Calculations on Cs2K8U5O20 (I4/mmm) with r2SCAN+rVV10 yield a conventional cell volume of 1264 Å³, a number of formula units Z of 2 and a volume per atom of 18.05 Å³.
Calculations on C9H8O4S (P-1) with r2SCAN+rVV10 yield a cell volume (Z = 2) of 433.8 Å³.
Calculations on RbAgSe (P4/nmm) with hybrid DFT (HSE06) yield a cell volume V of 171.5 Å³ and a number of atoms in the cell of 6.
Calculations on La2CuTi3O10 (I-4m2) with DFT (r2SCAN) yield a volume of the unit cell (Z = 2) of 383.0 Å³.
Calculations on MnCo2In (Fm-3m) with optB88-vdW yield a unit cell volume of 211.6 Å³ and a number of atoms in the cell of 16.
Calculations on SnPb3SeTe3 (R3m) with DFT (r2SCAN) yield a volume of the unit cell (hexagonal axes) of 787.9 Å³, a number of atoms in the cell of 24 and a volume per atom of 32.83 Å³.
Calculations on (C2H10N2)Br2 (C2/m) with r2SCAN+D4 yield a unit cell volume of 340.5 Å³ and a number of formula units Z of 2.
With DFT (r2SCAN), we obtain for MnNi7 (Fm-3m) a cell volume V of 346.6 Å³ and a number of atoms in the cell of 32.
With PET-MAD-S 1.6 (machine-learned potential), we obtain for KBiIn2I5Cl (P1) a unit cell volume (Z = 1) of 446.7 Å³ and a volume per atom of 44.67 Å³.
With r2SCAN0, we obtain for K2Ba2TeO6 (C2/c) a unit cell volume (44 atoms) of 749.3 Å³.
With GFN1-xTB (tight binding), we obtain for GaAlAs2 (Pmn21) a unit cell volume of 182.5 Å³, a number of atoms in the cell of 8 and a volume per atom of 22.81 Å³.
With rigid-ion Morse (force field), we obtain for ordered Sn0.25Si0.75O2 (C2) a unit cell volume (24 atoms) of 354.5 Å³.
With DFT-PBEsol, we obtain for GaAl2N3 (Imm2) a conventional cell volume (12 atoms) of 129.2 Å³.
Calculations on Rh2Al3 (P-3m1) with DFT (r2SCAN) yield a conventional cell volume (5 atoms) of 76.32 Å³ and a volume per atom of 15.26 Å³.
Calculations on Ag2HgGeS3Te (Cm) with DFT-PBEsol yield a volume of the conventional unit cell (16 atoms) of 386.5 Å³.
Calculations on Nb8Sn3AuC4 (Imm2) with hybrid DFT (HSE06) yield a unit cell volume of 494.3 Å³ and a number of formula units Z of 2.
Calculations on Hf3Pd2In3 (P-62m) with DFT (r2SCAN) yield a unit-cell volume of 160.0 Å³ and a number of formula units Z of 1.
With DFT (r2SCAN), we obtain for NbPt (P4/mmm) a unit cell volume of 32.31 Å³, a number of formula units Z of 1 and a volume per atom of 16.15 Å³.
With SCAN0, we obtain for Sc5AgSe8 (I-4) a cell volume of 654.3 Å³, a number of atoms in the cell of 28 and a volume per atom of 23.37 Å³.
Calculations on Sn2GeSi (I212121) with PET-OMat-S (machine-learned potential) yield a unit cell volume of 458.9 Å³ and a number of formula units Z of 4.
With SevenNet-l3i5 (machine-learned potential), we obtain for BaPtBi3 (Pmn21) a volume of the unit cell (Z = 2) of 320.3 Å³.
With r2SCAN+U, we obtain for Rb10Li4Fe5O20 (Cmc21) a unit cell volume (156 atoms) of 2627 Å³.
With DFT (r2SCAN), we obtain for Zr3Mo (Immm) a unit cell volume (8 atoms) of 168.6 Å³.
Calculations on delta-H4NBr with r2SCAN+rVV10 yield a cell volume of 62.99 Å³, a number of atoms in the cell of 6 and a volume per atom of 10.50 Å³.
With DFT (r2SCAN), we obtain for RbN (P4/nmm) a conventional cell volume of 1488 Å³, a number of atoms in the cell of 40 and a volume per atom of 37.19 Å³.
With r2SCAN+U, we obtain for Li2HfVO4 (I-4m2) a conventional cell volume (Z = 2) of 154.6 Å³.
Calculations on LiCuSc2S4 (P2/m) with DFT (r2SCAN) yield a unit-cell volume of 138.1 Å³ and a number of atoms in the cell of 8.
Calculations on SrLa3Al8 (P3m1) with DFT (r2SCAN) yield a unit cell volume of 272.8 Å³, a number of formula units Z of 1 and a volume per atom of 22.73 Å³.
Calculations on ScCuGa2 (R-3m) with MS-PBEl yield a cell volume V (hexagonal axes) of 203.6 Å³ and a number of atoms in the cell of 12.
Calculations on CdAl2Se4 (Fd-3m) with r2SCAN+rVV10 yield a unit-cell volume of 1269 Å³, a number of atoms in the cell of 56 and a volume per atom of 22.66 Å³.
Calculations on Mn2PI (P3m1) with rVV10 yield a unit cell volume of 97.01 Å³, a number of formula units Z of 1 and a volume per atom of 24.25 Å³.
With DFT-PBEsol, we obtain for B1 ZnO a cell volume of 77.61 Å³ and a number of formula units Z of 4.